Simulation summary

Crystal, Symmetry, Functional, Result
rhombohedral magnesium indium iridium oxide (MgIn2IrO6), R3, r2SCAN, dE_g/dP -7.9 meV/GPa; calculated volume deformation potential of the band gap aV 1.28 eV; calculated rate of change of the minimum vertical gap with the natural logarithm of volume 1.01 eV; logarithmic volume derivative of the magnetic moment 0.18; inverse volume compressibility 162 GPa
orthorhombic RbC3O3N7, Pca21, r2SCAN, dE_g/dP -47.0 meV/GPa; calculated volume deformation potential of the band gap aV 0.75 eV; calculated rate of change of the minimum vertical gap with the natural logarithm of volume 0.74 eV; inverse volume compressibility 16.0 GPa
trigonal K2SnAs2S6, P-3, r2SCAN+rVV10, dE_g/dP 99.2 meV/GPa; calculated volume deformation potential of the band gap aV -3.17 eV; calculated rate of change of the minimum vertical gap with the natural logarithm of volume -3.40 eV; inverse volume compressibility 31.9 GPa
I-Cu2WS4, I-42m, r2SCAN+rVV10, dE_g/dP -83.7 meV/GPa; calculated volume deformation potential of the band gap aV 2.06 eV; calculated rate of change of the minimum vertical gap with the natural logarithm of volume 1.43 eV; inverse volume compressibility 24.6 GPa